Crystal; Symmetry; Method; Result
CoTe6O13; P-1; r²SCAN+U; "elastic tensor component C45 -0.6 GPa; elastic tensor component C46 4.2 GPa; elastic tensor component C56 9.8 GPa"
Y3CuS2; Immm; DFT (r2SCAN); "imaginary part of the dielectric constant due to interband transitions at 0.5 eV 39; imaginary part of the dielectric constant due to interband transitions at 0.75 eV 20; imaginary part of the dielectric constant due to interband transitions at 1 eV 14; imaginary part of the dielectric constant due to interband transitions at 1.25 eV 11; imaginary part of the dielectric constant due to interband transitions at 1.5 eV 11; imaginary part of the dielectric constant due to interband transitions at 2 eV 9.7"